Calculated properties

| Compound | Symmetry | Functional | Result |
|---|---|---|---|
| As$_2$O$_5$ | C2/c | HSE06 hybrid DFT | calculated E$_g$ 3.86 eV |
| V$_4$WIr$_5$ | P4/mmm | DFT (PBEsol) | K$_0$ 313 GPa |
| Sr$_2$Ge(100) (Pnma)/Si(100) (Fd$\bar{3}$m) heterojunction | - | r²SCAN+rVV10 with HSE06 band edges | band offset VBM(Sr$_2$Ge) − VBM(Si) 0.453 eV; band offset CBM(Sr$_2$Ge) − CBM(Si) 0.121 eV |
| C$_{14}$H$_{10}$F$_6$N$_6$ | C2/c | r²SCAN+rVV10 | energy above hull (E$_{hull}$) 297 meV per atom; E$_{coh}$ 4.97 eV atom⁻¹; density ρ 1.80 g/cc |